Formula	Space group	Theory	Isochoric specific heat at 298 K [J/(g K)]
MnIn2SeS3	P1, #1	r²SCAN+rVV10	0.350
InPSe3S	P1	r²SCAN+rVV10	0.327
RbNd2CuS4	Cmcm	r²SCAN	0.331
linarite (PbCu(SO4)(OH)2)	-	r²SCAN+rVV10	0.421
K2Mn(SeO3)2	R-3m	r²SCAN+U	0.573
ScOBr	Pmmn	r²SCAN+rVV10	0.445
HgGa4As4Se	R3m, #160	r²SCAN+rVV10	0.272